DFT results

r2SCAN+DMFT at 600 K, paramagnetic run on Nb2VN3 (P63/mmc), double counting: following, bands: r2scan, kelvin: 600 finished: calculated paramagnetic-phase band gap from dynamical mean-field theory = 0.0 eV, largest DMFT instantaneous local moment m_inst along the spin quantisation axis = 1.85 μ_B
DFT (r2SCAN) run on orthorhombic YScO₃ (yttrium orthoscandate) (Imma), O 1s core level, reference: IrO2, in space group 136 finished: BE relative to the VBM = 527.94 eV, XPS chemical shift = -2.06 eV, initial-state contribution to the binding energy shift = -3.61 eV, final-state contribution to the CLS = 1.55 eV
DFT (r2SCAN) run on orthorhombic Nb₂W₄Si₅ (Ibam) finished: mean Bader effective charge Q_B of Nb = 1.09 e, mean Bader effective charge Q_B of W = 0.12 e, mean Bader effective charge Q_B of Si = -0.53 e
r2SCAN+rVV10 run on triclinic C₂₆H₄₂Si₂ (P1̄) finished: energy above hull (E_hull) = 172 meV/atom, energy of cohesion = 4.44 eV atom⁻¹, crystal density = 1.08 g/cm^3